Crystal & Space group & System & Functional & Remark & Result \\
\hline
FeTi4Ge2TaO16 & C2/m & - & derived from displacements and Berry phases for the dielectric response (r2SCAN+U) & - & lowest polar transverse optical phonon frequency ω$_{TO}$ 96 1/cm \\
Bi$_3$TeCl$_7$ & P3m1 & - & r2SCAN+rVV10 & - & 6s-projected electron count per Bi site in the occupied bands 2.0; occupied Bi 6s band centre relative to the VBM -9.44 eV; 6p-projected electron count per Bi site in the occupied bands 2.0; 5s-projected electron count per Te site in the occupied bands 1.9; occupied Te 5s band centre relative to the VBM -9.59 eV; 5p-projected electron count per Te site in the occupied bands 4.2 \\
intermetallic Ga$_5$Sn$_2$ & C2/m & - & DFT (r2SCAN) & - & maximum ρλ over the transport axes 23.9 ×10⁻¹⁶ Ω m² \\
yttrium silver tin sulfide YAg$_2$SnS$_4$ & P2/m & - & DFT (r2SCAN) & - & elastic stiffness C11 83.9 GPa; elastic stiffness C12 51.5 GPa; elastic stiffness C13 56.7 GPa; elastic stiffness C22 127 GPa; elastic stiffness C23 57.1 GPa; elastic stiffness C33 119 GPa \\
rubidium selenide Rb$_2$Se$_2$ & P$\bar{6}$2m & substitutional P on the Se site, Wyck. 2e, frac. coords [0, 0, 0.3] & hybrid DFT (HSE06) & - & ε(0/+1) − E$_v$ 0.49 eV; E$_c$ − ε(0/+1) 1.38 eV; ε(-1/0) − E$_v$ 1.63 eV; E$_c$ − ε(-1/0) 0.24 eV \\
quadruple perovskite CeCu3Mn4O12 & - & - & r2SCAN+U & - & Ce 5d contribution to N(E$_F$) in states per eV per Ce atom 0.014; Ce 4f contribution to N(E$_F$) in states per eV per Ce atom 0.20; Cu 3d contribution to N(E$_F$) in states per eV per Cu atom 0.13; Mn 3d contribution to N(E$_F$) in states per eV per Mn atom 0.47; O 2p contribution to N(E$_F$) in states per eV per O atom 0.11 \\
intermetallic Sr$_2$LaCu$_6$ & P6/mmm & - & DFT (r2SCAN) & - & atomic volume 21.6 Å3/atom \\
Y3NiIn3Ge2 & P-62m & - & DFT (r2SCAN) & - & net spin moment 0.00 Bohr magnetons per atom \\
BaPt2ZnAl & I-4m2 & - & DFT (r2SCAN) & - & 3p-projected electron count per Al site in the occupied bands 2.3; centroid of the occupied Al 3p PDOS (E$_F$ = 0) -3.68 eV \\
C$_8$H$_{28}$Cl$_8$N$_4$O$_2$Sn & P$\bar{1}$ & - & r2SCAN+rVV10 & - & electron effective mass m* 2.30 m_e \\
GaB$_2$P$_2$Sb & P3m1 & at a pressure of 5 GPa & DFT-PBEsol & - & lowest q = 0 optical phonon frequency ν$_{opt}$ (minus sign if imaginary) 81.12 1/cm \\
CaPdNiP2 & I-4m2 & - & MACE-MPA-0 (machine-learned potential) & - & elastic tensor component C$_{44}$ 46.30 GPa; Poisson's ratio (Voigt–Reuss–Hill average) 0.333; longitudinal sound velocity v$_l$ (polycrystalline) 5.517 km s⁻¹; transverse wave speed c$_T$ in a polycrystalline solid 2.761 km s⁻¹; elastic Debye temperature θ$_D$ 368.3 K \\
barium cobalt ruthenium oxide Ba$_3$CoRu$_2$O$_9$ & Cmcm & - & r2SCAN+U & - & calculated band gap 1.26 eV \\
chalcopyrite AgInSe$_2$ & - & n-type carriers & HSE06 + SOC & - & S at carrier concentration 1e+18 cm⁻³ and T = 600 K -295 μV/K; S at carrier concentration 1e+19 cm⁻³ and T = 600 K -127 μV/K \\
intermetallic Zr$_2$Ta$_3$Ir & P6$_3$/mmc & - & DFT (r2SCAN) & - & mean net atomic charge of Zr from Bader analysis 1.37 e; mean net atomic charge of Ta from Bader analysis -0.11 e; mean net atomic charge of Ir from Bader analysis -2.42 e \\
CaZnAsCl & R-3m & sheet, 2 layers & HSE06+D3 & - & cleavage energy E$_{cl}$ 0.18 J m⁻² \\
lanthanum aluminum oxide La$_3$Al$_2$O$_7$ & I4/mmm & - & r2SCAN+rVV10, for the best-conducting or the mean polarisation & - & photon energy for an interband contribution of 1 to the imaginary permittivity (light polarized along the best-conducting direction or polarization-averaged) 0.86 eV; lowest plasmon excitation energy (polarization-averaged or polarized along the best-conducting direction) 0.80 eV \\
sodium rhenium bromide NaReBr$_6$ & C2/m & - & DFT (r2SCAN) & - & average spin moment per Re atom including induced moments 1.99 μB \\
francium chromium bromide FrCrBr$_3$ & C2/m & - & r2SCAN+U+rVV10 & - & Cr–Br nearest-neighbor distance 2.54 angstrom; Fr–Br nearest-neighbor distance 3.79 angstrom \\
thallium copper hafnium sulfide TlCuHfS$_3$ & Cmcm & - & DFT (r2SCAN) & - & RMS atomic displacement (Tl, a axis, 298 K) 0.146 angstrom; rms displacement of Tl along the b axis at 298 K 0.159 angstrom; root-mean-square displacement of thallium along the c axis at 298 K 0.226 angstrom; RMS atomic displacement (Cu, a axis, 298 K) 0.120 angstrom; rms displacement of Cu along the b axis at 298 K 0.129 angstrom; root-mean-square displacement of copper along the c axis at 298 K 0.098 angstrom \\
bismuth sulfide BiS$_2$ & C2/m & n-type carriers & HSE06 + SOC & - & peak τ-scaled power factor σS²/τ at room temperature under the constraint abs(S) ≥ 100 μV K⁻¹ 5.6 ×10¹⁰ W/(m K² s) \\
SrHgSiS$_4$ & Ama2 & - & r2SCAN+rVV10 & - & mean net atomic charge of Sr from Bader analysis 1.59 e; mean net atomic charge of Hg from Bader analysis 0.62 e; mean net atomic charge of Si from Bader analysis 2.69 e; mean net atomic charge of S from Bader analysis -1.22 e \\
zirconium titanium vanadium oxide ZrTi$_7$V$_{16}$O$_{32}$ & I$\bar{4}$2m & - & r2SCAN+U & - & calculated band gap 1.22 eV \\
KCa$_4$Y$_3$ZrSb$_3$Se$_4$Cl & P4/nmm & - & DFT (LDA) & - & atomic volume 25.6 Å3/atom \\
silver beryllium tin selenide Ag$_2$BeSnSe$_4$ & I$\bar{4}$2m & (001) facet & r2SCAN+rVV10 & may be polar & specific surface energy 1.13 J m⁻² \\
lanthanum copper magnesium sulfide LaCuMg$_2$S$_4$ & Cmcm & holes & HSE06 + SOC & - & S at carrier concentration 1e+18 cm⁻³ and T = 300 K 514 μV/K; S at carrier concentration 1e+19 cm⁻³ and T = 300 K 323 μV/K; S at carrier concentration 1e+20 cm⁻³ and T = 300 K 163 μV/K \\
C$_9$H$_{12}$N$_2$O$_3$ & P$\bar{1}$ & - & r2SCAN+rVV10 & - & E$_{hull}$ 201 meV/atom; cohesive energy of the solid 4.73 eV per atom; mass per unit volume 1.41 g cm⁻³ \\
intermetallic Pd$_5$InSn & P4/mmm & 119Sn Mössbauer effect & DFT (r2SCAN) & - & Sn isomer shift relative to CaSnO$_3$ or SnO$_2$ 1.65 mm/s; ΔE$_Q$(Sn) 0.57 mm/s; principal EFG component V$_{zz}$ at the Sn site -6.84 ×10²¹ V/m²; EFG asymmetry parameter η at the Sn site 0.00 \\
lanthanum gallium selenide LaGaSe$_2$ & Cm & - & r2SCAN+rVV10 and r2SCAN & - & dominant Raman mode frequency 127 1/cm; Raman peak area percent (strongest line) 20; Raman scattering efficiency S of the strongest mode 12000 ×10⁻⁹ per cm per sr; combined scattering efficiency of all Raman-active modes 59000 ×10⁻⁹ per cm per sr; Tr(ε$_∞$)/3 11.53 \\
Tl2ZrS3 & P21/m & at 300 K & r2SCAN+rVV10 & - & heat-carrier mean free path (median) 6.0 nm; median speed of heat-carrying phonons 1.5 km s⁻¹; τ$_{median}$ of heat-conducting phonons 9.0 ps \\
MoMn3N & Pm-3m & - & r2SCAN + SOC & - & magnetocrystalline anisotropy constant -2.19 MJ/m³; E$_{MCA}$ -0.28 meV per magnetic atom \\
amorphous silicon-nitrogen-oxygen (36.4 at.% Si, 18.2 at.% N and 45.5 at.% O) & - & substitutional Ge on the Si site, site-averaged & hybrid DFT (HSE06) & this method missed its lab check in oxides; a learned potential made the glass; HSE06 spreads holes too much in silica & unrelaxed charge transition level from E$_{VBM}$, -1 → 0 in the -1 geometry 2.12 eV; E$_{CBM}$ − ε$_{vert}$(-1→0) 3.37 eV; unrelaxed charge transition level from E$_{VBM}$, -2 → -1 in the -2 geometry 2.41 eV; E$_{CBM}$ − ε$_{vert}$(-2→-1) 3.12 eV \\